compound & space group & functional & density of states at the Fermi level [per eV per atom] \\
\hline
Ga1 Sr1 Zn1 & C2/m & r²SCAN & 0.48 \\